Calculations on BaIr3O6 in Cmcm with DFT (r2SCAN) (remark: the magnetic order is undecided) yield a total moment μ_tot of 0.00 μB per formula unit.
Calculations on YMnNiGe2 in I-4m2 with DFT (PBEsol) yield a magnetic moment of 3.04 μB/formula unit.